Calculated properties

Nb2MoN3 (P-3m1, no. 164) / PET-MAD-S 1.6 (machine-learned potential) (remark: doubtful: it relaxed to a cell whose proportions differ from the given one's by over 8%) / conventional cell volume (6 atoms) 63.60 Å³
In3Dy2NdSe6 (C2/m, no. 12) / r²SCAN+rVV10 / conventional cell volume (24 atoms) 683.8 Å³ / volume per atom 28.49 Å³